Computed values

Rb2Cr2O7 (C2/c)
functional: r2SCAN meta-GGA
m*$_{h}$,b: 21 mₑ
hole effective mass at 2° from the c* axis: 21 mₑ

I4/mmm Rb$_{2}$HgO$_{2}$(101) deposited on I4$_{1}$/amd gadolinium vanadate (100)
functional: r2SCAN+rVV10
W$_{sep}$: 0.629 J m⁻²
minimum atom–atom distance between film and substrate: 2.25 angstrom
interface dipole: -3.18 eV

ZnMnGe$_{2}$O$_{6}$ (#15)
functional: r2SCAN+U
average manganese spin moment with its induced spin polarisation included: 5 μB

(100) NaHgIn surface (#62)
functional: r2SCAN meta-GGA
E$_{surf}$: 0.50 J m⁻²

LaMgGa (#189)
functional: r2SCAN meta-GGA
quasi-static Q$_{LSPR}$ (−ε$_{1}$/ε$_{2}$) at 633 nm: 0.19
solar absorptivity of the opaque material: 39 %
luminous transmittance of a 10 nm thick film: 18 %
hyperbolic bandwidth: 0.00 eV
average interband ε₂ between 800 and 2500 nm: 37

As$_{2}$Se$_{3}$ (#164)
functional: HSE06 + spin-orbit coupling
relaxation-time-normalized electrical conductivity of the undoped crystal at 600 K: 0.0030 ×10¹⁸ per Ω m s
relaxation-time-normalized electrical conductivity of the undoped crystal at 900 K: 0.090 ×10¹⁸ per Ω m s

ZnTe (#186), Zn self-interstitial, defect formation energy minimized over growth conditions
functional: r2SCAN+rVV10 with HSE06 band edges
remark: further charges may be stable
formation energy (E$_{F}$ = E$_{g}$/2): 2.04 eV

CaS$_{2}$ (#140)
functional: rSCAN
average electron effective mass: 0.55 mₑ